Crystal & Space group & Case & Functional & Result \\
\hline
HfCo$_{2}$Cu & P4/mmm, tetragonal & - & r2SCAN meta-GGA & dip position in the reflection spectrum 460 nm; dip reflectivity R$_{dip}$ 55 % \\
CsOsF$_{6}$ & R-3m, rhombohedral & uniaxial [1-100] strain of -0.5% & DFT (PBEsol) & maximum local spin moment 2.074 μB \\
Tl8Br3Cl4 & C2/m & - & r2SCAN+rVV10 & total DOS at the Fermi energy calculated with SOC 0.20 per eV per atom \\
Ni$_{4}$RhPt$_{7}$ & P-1, triclinic & - & r2SCAN meta-GGA & ΔE$_{f}$ -0.08 eV atom⁻¹ \\